Simulation summary

ZrPt5Zn4 [P4/mmm, tetragonal]
functional: DFT (r2SCAN)
worst-axis resistivity scaling figure of merit ρ0 × λ: 21.2 ×10⁻¹⁶ Ω m²
current spin polarisation P: 5 %

CaC2N2Se2 [C2/c], +3.6% uniaxial strain along [010], other dimensions held
functional: hybrid DFT (HSE06)
remark: without LO-TO splitting
top zone-centre optical mode: 2115 cm-1

SrPtIrO6 [P312, trigonal]
functional: DFT (r2SCAN)
5d-projected electron count per Pt site in the occupied bands: 7.5
occupied Pt 5d band center relative to the valence band maximum: -4.04 eV
5d-projected electron count per Ir site in the occupied bands: 6.2
occupied Ir 5d band center relative to the valence band maximum: -4.78 eV
2p-projected electron count per O site in the occupied bands: 4.9
occupied O 2p band center relative to the valence band maximum: -3.66 eV

Na2HfSnTe4 [P2/m, monoclinic]
functional: r2SCAN+rVV10
plasma energy ħω_p: 0.34 eV
root-mean-square Fermi velocity: 2.07 ×10⁵ m/s
ρλ: 956 ×10⁻¹⁶ Ω m²
lowest free-carrier plasma energy: 0.15 eV
highest plasma frequency ωp in any direction: 0.42 eV
ρ0λ along the best axis: 614 ×10⁻¹⁶ Ω m²

ZnIn4SnN6 [P21, monoclinic]
functional: r2SCAN+rVV10
shear modulus G: 59 GPa
Young modulus: 156 GPa

Pb3SnO [Pm-3m, cubic], fixed Ca3SnO cell
functional: LAK
density of states within about 0.2 eV of the Fermi energy: 0.164 states/eV per atom

BaTiNiAs2 [I-4m2, tetragonal]
functional: r2SCAN shifted to the HSE06 gap
refractive index n (λ → ∞): 4.74
high-frequency dielectric constant: 22.5
real part of the complex refractive index at 589 nm: 3.60
Δn (long-wavelength limit): 0.317
birefringence (λ = 589 nm): 0.095
direct absorption onset at α = 1 μm⁻¹: 0.42 eV

cubic Na3SbSe4
functional: strained cells' levels (r2SCAN, without spin-orbit coupling)
deformation potential Ξ of the conduction band: 0.8 eV